When Mg$_3$Pd$_2$PtGa$_3$ (No. 189) is calculated with r2SCAN meta-GGA, the shortest Pd–Ga distance is 2.56 Å, the shortest Pt–Ga distance is 2.58 Å and the shortest Mg–Pt distance is 2.77 Å.

We ran r2SCAN meta-GGA on Nd$_5$Co$_{19}$B$_6$ (No. 191) and found that its shortest Co–B distance is 2.06 Å, its nearest-neighbour Co–Co distance is 2.44 Å and its shortest Nd–Co distance is 2.92 Å.